Simulation summary

- hexagonal Y₃TiBi₅ (space group P6₃/mcm): r2SCAN+rVV10 formation enthalpy -0.76 eV/atom
- trigonal Sn₁₂As₂P₇ (space group P3m1): r2SCAN formation enthalpy 0.01 eV/atom
- rhombohedral Pd₂Fe₃ (space group R3̄m): MACE-MPA-0 (machine-learned potential) formation enthalpy 0.05 eV/atom
- 4H-lead iodide: r2SCAN+rVV10 formation enthalpy -0.73 eV/atom [experimental value: PbI2 (trigonal, P-3m1): formation enthalpy -175.5 kJ/mol (298 K)]
- rhombohedral NaMg₂PBr₂ (space group R3̄m): r2SCAN+rVV10 formation enthalpy -1.33 eV/atom
- hexagonal Ti₂AlB (space group P6₃/mmc): PBEsol formation enthalpy -0.36 eV/atom
- monoclinic KAcSnS₄ (space group P2₁): r2SCAN formation enthalpy -1.50 eV/atom
- Na3LiFe4O8 (space group P4332): r2SCAN+U formation enthalpy -1.80 eV/atom